Simulation summary

In1 O3 Sb1 (space group P4_1, no. 76) / r2SCAN+rVV10 / net magnetization: 0.00 μ_B/atom